{"compound": "Y3Rh9Sn3Si2", "space_group": "P-62m", "system": "free carriers (electrons)", "method": "r²SCAN+SOC", "remark": "The undoped crystal's own electrons and holes change the coefficient by 10 μV/K or more up to 10²¹ per cm³ at 300 K, up to 10²¹ at 600 K and up to 10²¹ at 900 K, and the second set's often at heavier doping and lower temperature too. Those values hang on the overlap, and on giving electrons and holes the same relaxation time. HSE06 gives these bands no gap", "Seebeck coefficient α for a doping density of 1e+18/cm³ at 300 K [μV/K]": -7, "Seebeck coefficient α for a doping density of 1e+19/cm³ at 300 K [μV/K]": -7, "Seebeck coefficient α for a doping density of 1e+20/cm³ at 300 K [μV/K]": -9, "Seebeck coefficient α for a doping density of 1e+21/cm³ at 300 K [μV/K]": -19}
{"compound": "La3CuGeS7", "space_group": "P6_3", "system": "hole carriers", "method": "r²SCAN+SOC", "Seebeck coefficient α for a doping density of 1e+18/cm³ at 300 K [μV/K]": 626, "Seebeck coefficient α for a doping density of 1e+19/cm³ at 300 K [μV/K]": 428, "Seebeck coefficient α for a doping density of 1e+20/cm³ at 300 K [μV/K]": 236, "Seebeck coefficient α for a doping density of 1e+21/cm³ at 300 K [μV/K]": 70}
{"compound": "post-perovskite magnesium metasilicate", "system": "hole carriers", "method": "r²SCAN+SOC", "Seebeck coefficient α for a doping density of 1e+18/cm³ at 300 K [μV/K]": 764, "Seebeck coefficient α for a doping density of 1e+19/cm³ at 300 K [μV/K]": 566, "Seebeck coefficient α for a doping density of 1e+20/cm³ at 300 K [μV/K]": 371, "Seebeck coefficient α for a doping density of 1e+21/cm³ at 300 K [μV/K]": 195}
{"compound": "Cu2CdSnSe2S2", "space_group": "Fmm2", "system": "free carriers (electrons)", "method": "HSE06+SOC", "Seebeck coefficient α for a doping density of 1e+18/cm³ at 300 K [μV/K]": -230, "Seebeck coefficient α for a doping density of 1e+19/cm³ at 300 K [μV/K]": -83, "Seebeck coefficient α for a doping density of 1e+20/cm³ at 300 K [μV/K]": -24}
{"compound": "PbSbO2Cl", "space_group": "Cmcm", "system": "free carriers (electrons)", "method": "HSE06+SOC", "Seebeck coefficient α for a doping density of 1e+18/cm³ at 300 K [μV/K]": -359, "Seebeck coefficient α for a doping density of 1e+19/cm³ at 300 K [μV/K]": -174, "Seebeck coefficient α for a doping density of 1e+20/cm³ at 300 K [μV/K]": -51}
{"compound": "TiCoP", "space_group": "Pnma", "system": "electrons", "method": "HSE06+SOC", "Seebeck coefficient α for a doping density of 1e+18/cm³ at 300 K [μV/K]": -10, "Seebeck coefficient α for a doping density of 1e+19/cm³ at 300 K [μV/K]": -10, "Seebeck coefficient α for a doping density of 1e+20/cm³ at 300 K [μV/K]": -15, "Seebeck coefficient α for a doping density of 1e+21/cm³ at 300 K [μV/K]": -30}
{"compound": "Ag2Cr2O7 (silver bichromate)", "space_group": "P-1", "system": "free carriers (electrons)", "method": "HSE06+SOC", "Seebeck coefficient α for a doping density of 1e+18/cm³ at 300 K [μV/K]": -722, "Seebeck coefficient α for a doping density of 1e+19/cm³ at 300 K [μV/K]": -524, "Seebeck coefficient α for a doping density of 1e+20/cm³ at 300 K [μV/K]": -326, "Seebeck coefficient α for a doping density of 1e+21/cm³ at 300 K [μV/K]": -131}
{"compound": "AgBiW2O8 (silver bismuth tungstate)", "space_group": "C2/m", "system": "free carriers (electrons)", "method": "r²SCAN+SOC", "Seebeck coefficient α for a doping density of 1e+18/cm³ at 300 K [μV/K]": -588, "Seebeck coefficient α for a doping density of 1e+19/cm³ at 300 K [μV/K]": -391, "Seebeck coefficient α for a doping density of 1e+20/cm³ at 300 K [μV/K]": -198, "Seebeck coefficient α for a doping density of 1e+21/cm³ at 300 K [μV/K]": -53}
{"compound": "TbCl2F", "space_group": "C2/c", "system": "hole carriers", "method": "r²SCAN+SOC", "Seebeck coefficient α for a doping density of 1e+18/cm³ at 300 K [μV/K]": 706, "Seebeck coefficient α for a doping density of 1e+19/cm³ at 300 K [μV/K]": 508, "Seebeck coefficient α for a doping density of 1e+20/cm³ at 300 K [μV/K]": 312, "Seebeck coefficient α for a doping density of 1e+21/cm³ at 300 K [μV/K]": 130}
{"compound": "Zn2SeS", "space_group": "R3m", "system": "holes", "method": "r²SCAN+SOC", "Seebeck coefficient α for a doping density of 1e+18/cm³ at 300 K [μV/K]": 432, "Seebeck coefficient α for a doping density of 1e+19/cm³ at 300 K [μV/K]": 244, "Seebeck coefficient α for a doping density of 1e+20/cm³ at 300 K [μV/K]": 114, "Seebeck coefficient α for a doping density of 1e+21/cm³ at 300 K [μV/K]": 45}
{"compound": "BaSe3", "space_group": "P-421m", "system": "holes", "method": "r²SCAN+SOC", "remark": "The undoped crystal's own electrons and holes change the coefficient by 10 μV/K or more up to 10¹⁸ per cm³ at 900 K, and the second set's often at heavier doping and lower temperature too. Those values hang on the gap, and on giving electrons and holes the same relaxation time. r2SCAN usually makes a gap too narrow. HSE06 gives these bands a gap of 1.85 eV", "Seebeck coefficient α for a doping density of 1e+18/cm³ at 300 K [μV/K]": 586, "Seebeck coefficient α for a doping density of 1e+19/cm³ at 300 K [μV/K]": 393, "Seebeck coefficient α for a doping density of 1e+20/cm³ at 300 K [μV/K]": 235, "Seebeck coefficient α for a doping density of 1e+21/cm³ at 300 K [μV/K]": 137}
{"compound": "GeB4O7", "space_group": "Pmn21", "system": "holes", "method": "HSE06+SOC", "Seebeck coefficient α for a doping density of 1e+18/cm³ at 300 K [μV/K]": 582, "Seebeck coefficient α for a doping density of 1e+19/cm³ at 300 K [μV/K]": 385, "Seebeck coefficient α for a doping density of 1e+20/cm³ at 300 K [μV/K]": 201, "Seebeck coefficient α for a doping density of 1e+21/cm³ at 300 K [μV/K]": 85}